Calculated properties

formula; symmetry; functional; remark; result
Ga₃Sr₂Ge; No. 25; PET-OMat-S (machine-learned potential); -; unit cell volume (6 atoms) 155.2 Å³
PtPd₂Si; No. 62; DFT (r2SCAN); -; "unit cell volume (16 atoms) 233.6 Å³; volume per atom 14.60 Å³"
K₂Te₅; No. 12; hybrid DFT (HSE06); -; unit cell volume (14 atoms) 534.7 Å³
D022 VPt3; I4/mmm; hybrid DFT (HSE06); -; "unit cell volume 118.9 Å³; number of atoms in the cell 8"
Zn₃Zr₄Nb; No. 123; PET-OMat-S (machine-learned potential); -; unit cell volume (Z = 1) 153.5 Å³
TaFeAuAl; F-43m; DFT (PBEsol); not the ground state; "unit cell volume 240.8 Å³; number of formula units Z 4; volume per atom 15.05 Å³"
Cs2SnI6; Fm-3m; r²SCAN+rVV10; -; unit cell volume (Z = 4) 1576 Å³
CdMnTe2; P4/mmm; DFT (PBEsol); not the ground state; unit cell volume (4 atoms) 100.0 Å³